Simulation summary

At the r²SCAN level, HfNbRu2 in Pmma shows a volume of 16 A^3/atom.
At the r²SCAN level, Ba4Sr3In in P4/mmm shows a net magnetic moment μ of 0.0 μ_B/atom.
At the HSE06 + SOC level, conduction electrons in Sc2CaTe4 in P2/m shows a maximum power factor divided by relaxation time at room temperature of 7.8 ×10¹⁰ W/(m K² s), a maximum power factor divided by relaxation time at 600 K of 26 ×10¹⁰ W/(m K² s) and a maximum power factor divided by relaxation time at 900 K of 48 ×10¹⁰ W/(m K² s).
According to r2SCAN+rVV10, monolayer SnSe2 on Ti2CCl2 has an unrelaxed W_sep of 0.234 J m⁻², an interlayer spacing at the contact of 3.42 Å, a work function Φ of the contact of 4.63 eV and an E_vac(with sheet) − E_vac(without sheet) of 0.627 eV.
At the GGA-PBEsol level, IrRu7 in Fmm2 (remark: without LO-TO splitting) shows a highest phonon wavenumber at q = 0 (without LO–TO splitting) of 265 cm-1.
At the r2SCAN with HSE06 band edges level, Mg incorporated on the Ga sublattice in GaZn2O2N in Cmc21 shows an emission FWHM at room temperature for electron capture in charge state 0 of 0.38 eV.
At the LDA level, a neutral H interstitial in La2AlGe2 in P4/mbm (30-atom cell, from the pure elements) (remark: doubtful: it includes the strain energy of another functional's geometry) shows an E_form of -0.4 eV.
At the r2SCAN+rVV10 level, ScB2 (10-11) [P6/mmm] on top of Rb2ZnCl4 (010) [Pnma] (remark: this method failed a lab check: work of separation) shows a separation work of 0.678 J m⁻².
According to HSE06+D3, TiPtF7 in Ama2 has a computed minimum direct band gap of 3.20 eV and a theoretical density of 5.01 g/cc.
According to Stillinger-Weber (force field), Zn6S3Se2Te in P3m1 (+1.5% biaxial strain in the (0001) plane) (remark: without LO-TO splitting) has a highest phonon wavenumber at q = 0 (without LO–TO splitting) of 442 cm-1.
At the r²SCAN level, Ti2PtC in R-3m shows a shear modulus G of 92.2 GPa, a Young's modulus (Y) of 241 GPa, a transverse contraction ratio of 0.31, a theoretical density of 9.61 g/cc, a B of 210 GPa and a universal anisotropy index (5G_V/GR + KV/KR − 6) of 1.5.
At the SevenNet-0 (machine-learned potential) level, CuCaOSe in P4/nmm shows a formation energy per atom of -1.2 eV per atom.
At the r2SCAN+rVV10 level, MnIrO6 in C2 shows a hole density-of-states effective mass of 6.0 m_e, a valence-band effective DOS at room temperature of 3.7e+20 per cm³ and a spacing between the uppermost valence band and the next one of like spin of 0.00 eV.
At the r²SCAN level, Ca3AuN in Pm-3m shows a ħω_p (intraband, unscreened) of 3.50 eV, a lowest-energy plasmon of 6.78 eV, a solar absorptance of an opaque sample of 53 %, a VLT (10 nm film) of 77 % and an average interband dielectric loss factor ε″ over the 800–2500 nm band of 13.
According to r2SCAN+U, WMnCoO6 in P-31c (at 600 K) has a κL along a in a single 100 nm grain of 3.0 W/(m·K), a lattice thermal conductivity along the b axis within a single 100 nm grain of 3.0 W/(m·K) and a κL along c in a single 100 nm grain of 2.0 W/(m·K).
At the r²SCAN level, CuBaP2O7 in P-1 shows an average Bader volume of Ba of 23.6 Å³, an average Bader volume of Cu of 10.3 Å³, an average Bader volume of P of 2.8 Å³ and an average Bader volume of O of 14.7 Å³.
According to r²SCAN, MgCN2 in Pnma has an elastic tensor component C44 of 38.3 GPa, an elastic tensor component C55 of 73.3 GPa and an elastic tensor component C66 of 45.3 GPa.
At the r²SCAN level, CdGeAsP in I212121 (at 300 K) shows a κL along a in a single 100 nm grain of 3.3 W/(m·K), a lattice thermal conductivity along the b axis within a single 100 nm grain of 3.4 W/(m·K) and a κL along c in a single 100 nm grain of 2.8 W/(m·K).
At the r²SCAN level, SnGdGe in Cmcm shows a real relative permittivity (n² − k²) at 633 nm of -1.0 and an imaginary part of the dielectric function at 633 nm of 16.
According to r2SCAN+rVV10 with HSE06 band edges, Cl incorporated on the Se sublattice in In4Se3 in Pnnm (site 4g at 0.34 0.42 0) has a (0/+) level relative to the valence band maximum of 0.59 eV and a (0/+) level's depth below the conduction band minimum of 0.00 eV.
According to DD-RSH-CAM, La incorporated on the Ba sublattice in PtSm2BaO5 in P4/mbm (remark: 4f levels left out) has a (−/+) level relative to the valence band maximum of 3.35 eV and a (−/+) level's depth below the conduction band minimum of 1.50 eV.
According to r²SCAN, Al3IrLa3Si2 in P-62m has a perceptual lightness L* of 77, an a* coordinate in CIELAB color space of -2, a CIELAB b* of -1 and a C* of 2.
At the r²SCAN level, In2Pd6Sb in P-62m shows an average interband dielectric loss factor ε″ over the 800–2500 nm band of 33.
According to HSE06 + SOC, Sb4SiTe7 in P-3m1 has a ratio of a-axis electrical conductivity to relaxation time at 600 K without doping of 1.1 ×10¹⁸ per Ω m s.